hexagonal B₃Pd₇ [P6₃mc]; r²SCAN; net moment m per formula unit: 0.00 Bohr magnetons
Ti5Cu6Al [Immm]; r²SCAN (remark: another spin order may be lower); total spin moment: 4.54 μB/formula unit
tetragonal H₄LiY [I4₁/a]; r²SCAN; magnetic moment: 0.00 μB per formula unit
trigonal MnNbP₂ [P3̄m1]; PBEsol (remark: another spin order may be lower); total spin moment per formula unit: 1.71 μB
Na2PbSn(SO4)3 [P213]; r²SCAN; net moment: 0.00 μB/formula unit
tetragonal B₂CNi₂Tm [I4/mmm]; r2SCAN+rVV10 (remark: 4f moments left out); magnetic moment: 0.00 μB per formula unit
orthorhombic SeSn [Pnma]; PBE; magnetic moment: 0.00 μB/formula unit
orthorhombic HgS₄SiSr [Ama2]; r2SCAN+rVV10; total spin moment: 0.00 μB/formula unit
B1 NdSe; HSE06 (remark: other calculations of this phase find no net moment); net magnetic moment: 3.24 μB/formula unit
tetragonal CsMnNa₂O₄ [I4̄2m]; r2SCAN+U; net moment per formula unit: 0.00 μB
orthorhombic F₆NO₂P [Cmmm]; HSE06+D3; total magnetic moment: 0.00 μB per formula unit
tetragonal Co₅NbSc₄ [P4/mmm]; r2SCAN+rVV10 (remark: other calculations of this phase find no net moment); net moment: 2.60 μB/formula unit
MnCo2 [Fd-3m]; PBEsol+SOC; net moment per formula unit: 6.83 μB
Nb3Au2 [I4/mmm]; r2SCAN+rVV10; net magnetic moment: 0.00 μB/formula unit
tetragonal Cu₃Mg₂O₅ [I4̄m2]; PBE; total magnetic moment per formula unit: 0.00 μB
rhombohedral Mn₂PSbSe₆ [R3]; LDA (remark: another spin order may be lower); magnetic moment: 7.91 μB/formula unit
orthorhombic Fe₂PSe₅ [Imma]; PBEsol; net moment: 0.00 μB/formula unit
orthorhombic GdO₄V₂ [Imma]; HSE06; magnetic moment: 7.0 μB per formula unit
lucabindiite (As₄ClKO₆); HSE06+D3; magnetic moment: 0.00 μB per formula unit
rhombohedral AuCrO₂ [R3̄m]; PBE0 (remark: not the ground state); net magnetic moment: 3.0 μB per formula unit
hexagonal CoNiSi [P6̄2m]; r²SCAN; total spin moment per formula unit: 0.32 μB
tetragonal Ge₂Mn₂Pr [I4/mmm]; BLYP+U (remark: other calculations of this phase find no net moment); net moment: 6.04 μB/formula unit
rhombohedral AsLiMn₂O₆ [R3]; r2SCAN+U; net magnetic moment: 0.00 μB/formula unit
LaAuSi [Imma]; r²SCAN; magnetic moment per formula unit: 0.00 μB